Computed values

zinc-blende InP in F-43m, Sn on In's site by HSE → net spin moment (charge +1) 0 μB
rhombohedral Cs4RbK3F8 in R-3m, No. 166 by r²SCAN → electrons per atom (filled shells, F 2p) 5.8, band centre from the valence band top (filled shells, F 2p) -0.44 eV